Simulation summary

With HSE06 with spin–orbit coupling, we obtain for the interface of In0.25Al0.75As0.375Sb0.625 with InxAl1−xAs (x = 0.875), coherently strained to (001)-oriented InP a CBO (In0.875Al0.125As − In0.25Al0.75As0.375Sb0.625) of -0.987 eV, a calculated band gap of In0.25Al0.75As0.375Sb0.625 of 1.270 eV and a calculated band gap of In0.875Al0.125As of 0.600 eV.

Calculations on the interface of SrSnO3 with BaTixGe1−xO3 (x = 0.25), coherently strained to (001)-oriented BaTi0.25Ge0.75O3 with a dielectric-dependent hybrid with spin–orbit coupling (remark: this method failed a lab check: barrier for electrons) yield a CBO (BaTi0.25Ge0.75O3 − SrSnO3) of -0.519 eV.

With HSE06 with spin–orbit coupling, we obtain for the interface of InxAl1−xSb (x = 0.75) with InxAl1−xSb (x = 0.4375), coherently strained to (110)-oriented In0.6875Al0.3125Sb a CBO (In0.4375Al0.5625Sb − In0.75Al0.25Sb) of 0.219 eV, a VBO (In0.75Al0.25Sb − In0.4375Al0.5625Sb) of 0.120 eV, a calculated band gap of In0.75Al0.25Sb of 0.548 eV and a calculated band gap of In0.4375Al0.5625Sb of 0.887 eV.

With HSE06 with spin–orbit coupling, we obtain for the interface of AlAs with InxAl1−xAs (x = 0.3125), coherently strained to (001)-oriented GaAs a CBO (In0.3125Al0.6875As − AlAs) of 0.094 eV, a VBO (AlAs − In0.3125Al0.6875As) of -0.312 eV, a calculated band gap of AlAs of 1.971 eV and a calculated band gap of In0.3125Al0.6875As of 1.754 eV.

Calculations on β-Al0.25Ga1.75O3/β-Al1.5In0.5O3 on β-Ga2O3(010) with a dielectric-dependent hybrid with spin–orbit coupling yield a CBO (β-Al1.5In0.5O3 − β-Al0.25Ga1.75O3) of 0.580 eV, a calculated band gap of β-Al0.25Ga1.75O3 of 5.240 eV and a calculated band gap of β-Al1.5In0.5O3 of 6.079 eV.

Calculations on the interface of CaHfO3 with PbHfxSn1−xO3 (x = 0.25), coherently strained to (001)-oriented PbHf0.25Sn0.75O3 with a dielectric-dependent hybrid with spin–orbit coupling (remark: this method failed a lab check: barrier for electrons) yield a CBO (PbHf0.25Sn0.75O3 − CaHfO3) of -1.808 eV.

With HSE06 with spin–orbit coupling, we obtain for the interface of InxGa1−xAs (x = 0.625) with InxGa1−xAs (x = 0.9375), coherently strained to (110)-oriented InAs0.625P0.375 a CBO (In0.9375Ga0.0625As − In0.625Ga0.375As) of 0.033 eV, a VBO (In0.625Ga0.375As − In0.9375Ga0.0625As) of -0.016 eV, a calculated band gap of In0.625Ga0.375As of 0.330 eV and a calculated band gap of In0.9375Ga0.0625As of 0.347 eV.

Calculations on β-Al0.5Ga1.5O3/β-Al1.5In0.5O3 on β-Al0.5Ga1.5O3(001) with a dielectric-dependent hybrid with spin–orbit coupling yield a CBO (β-Al1.5In0.5O3 − β-Al0.5Ga1.5O3) of 0.346 eV, a calculated band gap of β-Al0.5Ga1.5O3 of 5.547 eV and a calculated band gap of β-Al1.5In0.5O3 of 6.140 eV.

With HSE06 with spin–orbit coupling, we obtain for the interface of In0.8125Al0.1875As0.6875P0.3125 with InAs, coherently strained to (001)-oriented InAs a CBO (InAs − In0.8125Al0.1875As0.6875P0.3125) of -0.377 eV, a VBO (In0.8125Al0.1875As0.6875P0.3125 − InAs) of -0.100 eV, a calculated band gap of In0.8125Al0.1875As0.6875P0.3125 of 0.777 eV and a calculated band gap of InAs of 0.300 eV.

Calculations on the interface of Si1−xGex (x = 0.40625) with Si0.03125Ge0.84375Sn0.125, coherently strained to (110)-oriented Ge with HSE06 with spin–orbit coupling yield a CBO (Si0.03125Ge0.84375Sn0.125 − Si0.59375Ge0.40625) of 0.030 eV, a VBO (Si0.59375Ge0.40625 − Si0.03125Ge0.84375Sn0.125) of -0.592 eV, a calculated band gap of Si0.59375Ge0.40625 of 0.870 eV and a calculated band gap of Si0.03125Ge0.84375Sn0.125 of 0.308 eV.

With a dielectric-dependent hybrid with spin–orbit coupling, we obtain for the interface of β-Al0.25In0.25Ga1.5O3 with β-(AlxGa1−x)2O3 (x = 0.25), coherently strained to (−201)-oriented β-Al0.25In0.25Ga1.5O3 a CBO (β-Al0.5Ga1.5O3 − β-Al0.25In0.25Ga1.5O3) of 0.217 eV, a calculated band gap of β-Al0.25In0.25Ga1.5O3 of 4.95 eV and a calculated band gap of β-Al0.5Ga1.5O3 of 5.22 eV.

Calculations on AlAs0.375P0.625/In0.3125Al0.6875As0.125P0.875 on GaP(001) with HSE06 with spin–orbit coupling yield a CBO (In0.3125Al0.6875As0.125P0.875 − AlAs0.375P0.625) of 0.098 eV, a VBO (AlAs0.375P0.625 − In0.3125Al0.6875As0.125P0.875) of -0.153 eV, a calculated band gap of AlAs0.375P0.625 of 1.904 eV and a calculated band gap of In0.3125Al0.6875As0.125P0.875 of 1.849 eV.